Q: What does r2SCAN+U give for orthorhombic WVO$_{4}$ (space group Pbcn)?
A: The nearest neighbours (W–O) is 1.91 Å and the nearest neighbours (V–O) is 1.97 Å.

Task: estimate the r2SCAN result for tetragonal PtNiFeV (space group I$\bar{4}$m2).
Answer: nearest neighbours (Fe–Pt) 2.63 Å and nearest neighbours (V–Ni) 2.63 Å

Task: estimate the r2SCAN+rVV10 result for monoclinic Sn$_{3}$LaS$_{6}$ (space group P2$_{1}$/m).
Answer: nearest neighbours (Sn–S) 2.48 Å and nearest neighbours (La–S) 2.91 Å

Task: estimate the r2SCAN+rVV10 result for triclinic C$_{15}$H$_{15}$N$_{3}$O$_{2}$S (space group P$\bar{1}$).
Answer: nearest neighbours (C–S) 1.69 Å

Q: What does r2SCAN give for PdCuZn6 (space group R-3m)?
A: The nearest neighbours (Cu–Zn) is 2.55 Å, the nearest neighbours (Zn–Zn) is 2.57 Å and the nearest neighbours (Pd–Zn) is 2.62 Å.

Q: What does r2SCAN+rVV10 give for triclinic C$_{12}$H$_{13}$BF$_{2}$O$_{4}$ (space group P$\bar{1}$)?
A: The nearest neighbours (C–H) is 1.07 Å, the nearest neighbours (C–O) is 1.29 Å, the nearest neighbours (B–F) is 1.38 Å and the nearest neighbours (C–C) is 1.38 Å.

Q: What does r2SCAN give for Ba4PbZr3O12 (space group Im-3m)?
A: The nearest neighbours (Zr–O) is 2.07 Å, the nearest neighbours (Pb–O) is 2.15 Å and the nearest neighbours (Ba–O) is 2.99 Å.

Q: What does r2SCAN+rVV10 give for C19H10AuClF4NPS (space group P-1)?
A: The nearest neighbours (Au–P) is 2.22 Å and the nearest neighbours (Au–Cl) is 2.29 Å.

Task: estimate the r2SCAN result for monoclinic AmAl$_{3}$LaO$_{7}$ (space group P2$_{1}$).
Answer: nearest neighbours (Al–O) 1.74 Å, nearest neighbours (La–O) 2.44 Å and nearest neighbours (Am–O) 2.50 Å

Q: What does r2SCAN+U give for monoclinic MnMgAs$_{2}$O$_{7}$ (space group P2$_{1}$/c)?
A: The nearest neighbours (As–O) is 1.67 Å, the nearest neighbours (Mg–O) is 2.07 Å and the nearest neighbours (Mn–O) is 2.10 Å.

Task: estimate the r2SCAN result for rhombohedral InZn$_{2}$PdSc$_{4}$ (space group R$\bar{3}$m).
Answer: nearest neighbours (Sc–Pd) 2.76 Å, nearest neighbours (Sc–Zn) 2.86 Å and nearest neighbours (Sc–In) 2.99 Å

Task: estimate the r2SCAN result for orthorhombic NiFe$_{2}$Ge$_{2}$ (space group Pmma).
Answer: nearest neighbours (Fe–Ge) 2.37 Å, nearest neighbours (Fe–Fe) 2.48 Å and nearest neighbours (Ni–Ni) 2.48 Å